La2Pt2O7 (Fd-3m) was studied in PET-MAD-S 1.6 (machine-learned potential), where its volume of the conventional unit cell equals 1169 Å³ and its number of formula units Z equals 8. Within PBEsol, MgZn6Te7 (No. 160) is found to have a volume of the conventional unit cell (hexagonal axes) of 1203 Å³ and a number of atoms in the cell of 42. Within PBEsol, CuAg2SnSe4 (I-4) is found to have a volume of the conventional unit cell (Z = 2) of 395.4 Å³ and a volume per atom of 24.71 Å³. MgIrPdGa (No. 216) was studied in PBE, where its volume of the conventional unit cell equals 237.6 Å³, its number of formula units Z equals 4 and its volume per atom equals 14.85 Å³. KCuMnTe2 (No. 129) was studied in r2SCAN, where its volume of the conventional unit cell (Z = 2) equals 281.8 Å³. Within r2SCAN, Nb2V3W (R-3m) is found to have a volume of the conventional unit cell (hexagonal axes) of 282.1 Å³ and a number of atoms in the cell of 18. Within r2SCAN, NaBe4As3 (No. 123) is found to have a volume of the conventional unit cell (Z = 1) of 131.0 Å³ and a volume per atom of 16.37 Å³. Within r2SCAN, Hf4InC2P (No. 187) is found to have a volume of the conventional unit cell of 131.3 Å³ and a number of atoms in the cell of 8. LiTi2S4 (No. 164) was studied in vdW-DF-cx, where its volume of the conventional unit cell (7 atoms) equals 117.0 Å³ and its volume per atom equals 16.71 Å³. Within r2SCAN+D3(BJ), AuCuBi2O2S2 (No. 115) is found to have a volume of the conventional unit cell (8 atoms) of 133.6 Å³. GdAgGe (No. 189) was studied in vdW-DF3-opt2, where its volume of the conventional unit cell (9 atoms) equals 187.8 Å³ and its volume per atom equals 20.87 Å³. Ga2Al2P3Cl3 (No. 5) was studied in PET-OMat-S (machine-learned potential), where its volume of the conventional unit cell (Z = 2) equals 415.1 Å³.